DFT results

r2SCAN with HSE06 band edges run on monoclinic yttrium carbodiimide [No. 12], S replacing N, site 4i at 0.01 0 0.24 finished: (1−/1+) defect level above the top of the valence band = 2.37 eV, (1−/1+) defect level below the bottom of the conduction band = 1.20 eV
hybrid DFT (HSE06) run on amorphous Zr2Al2O7, P on Al's site, mean over sites (remark: this method failed its lab check; a learned potential made the glass; the carrier often lies away from the defect) finished: (1+/2+) defect level above the top of the valence band = 4.28 eV, (1+/2+) defect level below the bottom of the conduction band = 0.99 eV, (0/1+) defect level above the top of the valence band = 2.97 eV, (0/1+) defect level below the bottom of the conduction band = 2.31 eV
hybrid DFT (HSE06) run on monoclinic AgCdInS₃ [No. 8], H at an interstitial site finished: (0/1+) defect level above the top of the valence band = 1.23 eV, (0/1+) defect level below the bottom of the conduction band = 0.02 eV
r2SCAN with HSE06 band edges run on tetragonal cadmium diphosphide [No. 98], Ge replacing P (remark: further charges may be stable) finished: (1−/1+) defect level above the top of the valence band = 0.23 eV, (1−/1+) defect level below the bottom of the conduction band = 1.14 eV